Q: What does r2SCAN meta-GGA give for BaNi2Al [P21/m]?
A: The volume of the conventional unit cell is 745.9 Å³, the number of atoms in the cell is 32 and the volume per atom is 23.31 Å³.

Task: estimate the GGA-PBE result for LiAu (lithium auride) [R-3m].
Answer: unit-cell volume (hexagonal axes, Z = 3) 97.39 Å³ and volume per atom 16.23 Å³

Task: estimate the HSE06+D3 result for alpha-manganese monosulfide.
Answer: unit cell volume 133.8 Å³ and number of atoms in the cell 8

Q: What does r2SCAN meta-GGA give for ScCo7Ga16 [P1]?
A: The unit-cell volume (24 atoms) is 361.0 Å³.

Task: estimate the r2SCAN meta-GGA result for Li6O2(O2) [C2/m].
Answer: unit cell volume (Z = 4) 332.4 Å³ and volume per atom 8.310 Å³

Q: What does r2SCAN meta-GGA give for gamma-germanium(IV) nitride [Fd-3m]?
A: The volume of the conventional unit cell is 557.8 Å³ and the number of formula units Z is 8.

Task: estimate the r2SCAN+rVV10 result for Ni2CrTe3 [P21/m].
Answer: unit-cell volume 264.5 Å³ and number of atoms in the cell 12

Task: estimate the optB88-vdW result for CdSn3O4 [P4mm].
Answer: cell volume V (Z = 1) 150.8 Å³